DFT results

| formula | symmetry | functional | energy of formation [eV per atom] |
|---|---|---|---|
| Nd3InB24 | Im-3m | r2SCAN meta-GGA | -0.38 |
| AuMgSc2 | P4/mmm, No. 123 | r2SCAN meta-GGA | -0.46 |